DFT results

Task: estimate the r²SCAN+rVV10 result for AuAsSe (Cm).
Answer: field gradient Vzz (As) 15.9 ×10²¹ V/m², field gradient's asymmetry (As) 0.21, quadrupole coupling size (As) 120 MHz, highest NQR line (As) 60.4 MHz, field gradient Vzz (Se) 18.1 ×10²¹ V/m² and field gradient's asymmetry (Se) 0.33

Task: estimate the r2SCAN result for ScIn3F6 (I4/m).
Answer: field gradient Vzz (Sc) -0.131 ×10²¹ V/m², field gradient's asymmetry (Sc) 0.00, quadrupole coupling size (Sc) 0.697 MHz and highest NQR line (Sc) 0.149 MHz

Task: estimate the r2SCAN result for In4CuSbS8 (R3m, rhombohedral).
Answer: field gradient Vzz (Cu) -0.67 ×10²¹ V/m², field gradient's asymmetry (Cu) 0.00, quadrupole coupling size (Cu) 3.58 MHz, highest NQR line (Cu) 1.79 MHz, field gradient Vzz (Sb) -3.15 ×10²¹ V/m² and field gradient's asymmetry (Sb) 0.00

Task: estimate the r2SCAN result for TiZr3As2 (Immm, orthorhombic).
Answer: field gradient Vzz (Ti) -3.40 ×10²¹ V/m², field gradient's asymmetry (Ti) 0.33, quadrupole coupling size (Ti) 20.3 MHz, highest NQR line (Ti) 4.31 MHz, field gradient Vzz (As) -1.08 ×10²¹ V/m² and field gradient's asymmetry (As) 0.16

Task: estimate the r²SCAN+U result for WHfCa2O6 (P21/c, monoclinic).
Answer: field gradient Vzz (Ca) -2.22 ×10²¹ V/m², field gradient's asymmetry (Ca) 0.26, quadrupole coupling size (Ca) 2.19 MHz, highest NQR line (Ca) 0.466 MHz, field gradient Vzz (Hf) -13.0 ×10²¹ V/m² and field gradient's asymmetry (Hf) 0.56

Task: estimate the r²SCAN+rVV10 result for C16H9CrMnO7 (P-1, triclinic).
Answer: field gradient Vzz (Cr) 3.51 ×10²¹ V/m², field gradient's asymmetry (Cr) 0.05, quadrupole coupling size (Cr) 12.7 MHz, highest NQR line (Cr) 6.37 MHz, field gradient Vzz (Mn) 3.48 ×10²¹ V/m² and field gradient's asymmetry (Mn) 0.15

Task: estimate the r2SCAN result for AlAuLi (P63/mmc, hexagonal).
Answer: field gradient Vzz (Li) 0.01 ×10²¹ V/m², field gradient Vzz (Al) 2.04 ×10²¹ V/m², field gradient's asymmetry (Al) 0.00, quadrupole coupling size (Al) 7.24 MHz and highest NQR line (Al) 2.17 MHz

Q: What does r2SCAN give for SrLiB3S6 (Cc, monoclinic)?
A: The field gradient Vzz (Li) is 0.052 ×10²¹ V/m², the field gradient's asymmetry (Li) is 0.75, the quadrupole coupling size (Li) is 0.050 MHz, the highest NQR line (Li) is 0.028 MHz, the field gradient Vzz (Sr) is -2.59 ×10²¹ V/m² and the field gradient's asymmetry (Sr) is 0.69.

Q: What does r²SCAN+rVV10 give for Co2Te2BrCl (Pmm2, orthorhombic)?
A: The field gradient Vzz (Br) is -20.8 ×10²¹ V/m², the field gradient's asymmetry (Br) is 0.07, the quadrupole coupling size (Br) is 155 MHz, the highest NQR line (Br) is 77.8 MHz, the field gradient Vzz (Cl) is -9.89 ×10²¹ V/m² and the field gradient's asymmetry (Cl) is 0.53.

Task: estimate the r2SCAN result for SrCa4Co2N4 (P4/ncc).
Answer: field gradient Vzz (N) 2.02 ×10²¹ V/m², field gradient's asymmetry (N) 0.52, quadrupole coupling size (N) 0.997 MHz and highest NQR line (N) 0.876 MHz

Task: estimate the r2SCAN result for Ga2Au8Cu (C2/m, monoclinic).
Answer: field gradient Vzz (Cu) 4.23 ×10²¹ V/m², field gradient's asymmetry (Cu) 0.16, quadrupole coupling size (Cu) 22.5 MHz, highest NQR line (Cu) 11.3 MHz, field gradient Vzz (Ga) -7.67 ×10²¹ V/m² and field gradient's asymmetry (Ga) 0.41

Q: What does r2SCAN give for Pt4RhBa2Sb3 (P-4m2, tetragonal)?
A: The field gradient Vzz (Ba) is -1.52 ×10²¹ V/m², the field gradient's asymmetry (Ba) is 0.54, the quadrupole coupling size (Ba) is 8.69 MHz, the highest NQR line (Ba) is 4.55 MHz, the field gradient Vzz (Rh) is 5.88 ×10²¹ V/m² and the field gradient's asymmetry (Rh) is 0.00.

Q: What does r2SCAN give for PmLiSe2 (R-3m, rhombohedral)?
A: The field gradient Vzz (Li) is 0.021 ×10²¹ V/m², the field gradient's asymmetry (Li) is 0.00, the quadrupole coupling size (Li) is 0.020 MHz, the highest NQR line (Li) is 0.010 MHz, the field gradient Vzz (Se) is -0.52 ×10²¹ V/m² and the field gradient's asymmetry (Se) is 0.00.

Task: estimate the r²SCAN+rVV10 result for C12H18F12FeN6Sb2 (R-3, rhombohedral).
Answer: field gradient Vzz (N) -4.38 ×10²¹ V/m², field gradient's asymmetry (N) 0.01, quadrupole coupling size (N) 2.17 MHz and highest NQR line (N) 1.63 MHz

Q: What does r²SCAN+rVV10 give for PbY2At2 (R-3m, rhombohedral)?
A: The field gradient Vzz (Y) is 0.35 ×10²¹ V/m², the field gradient's asymmetry (Y) is 0.00, the field gradient Vzz (Pb) is 1.48 ×10²¹ V/m², the field gradient's asymmetry (Pb) is 0.00, the field gradient Vzz (At) is 0.56 ×10²¹ V/m² and the field gradient's asymmetry (At) is 0.00.

Task: estimate the r2SCAN result for Sr2NiAuSn4 (Amm2).
Answer: field gradient Vzz (Ni) -2.40 ×10²¹ V/m², field gradient's asymmetry (Ni) 0.92, quadrupole coupling size (Ni) 9.40 MHz and highest NQR line (Ni) 5.32 MHz

Task: estimate the r2SCAN result for InAu6Ge2 (C2/m, monoclinic).
Answer: field gradient Vzz (In) 18.9 ×10²¹ V/m², field gradient's asymmetry (In) 0.10, quadrupole coupling size (In) 353 MHz, highest NQR line (In) 58.8 MHz and field gradient Vzz (Ge) 4.04 ×10²¹ V/m²

Q: What does r2SCAN give for Ag4RhY5 (P4/mmm, tetragonal)?
A: The field gradient Vzz (Rh) is -0.81 ×10²¹ V/m² and the field gradient's asymmetry (Rh) is 0.00.

Q: What does r2SCAN give for Zn5Au2Ca (Immm, orthorhombic)?
A: The field gradient Vzz (Ca) is 2.77 ×10²¹ V/m², the field gradient's asymmetry (Ca) is 0.09, the quadrupole coupling size (Ca) is 2.73 MHz and the highest NQR line (Ca) is 0.585 MHz.

Task: estimate the r2SCAN result for V4Ga2CN (P-3m1).
Answer: field gradient Vzz (N) -0.02 ×10²¹ V/m²

Q: What does r²SCAN+U give for UCe2LaO8 (Pmmm, orthorhombic)?
A: The field gradient Vzz (La) is -1.58 ×10²¹ V/m², the field gradient's asymmetry (La) is 0.24, the quadrupole coupling size (La) is 7.87 MHz and the highest NQR line (La) is 1.68 MHz.

Q: What does r2SCAN give for BiTeO4F (C2/m, monoclinic)?
A: The field gradient Vzz (F) is 7.78 ×10²¹ V/m² and the field gradient's asymmetry (F) is 0.35.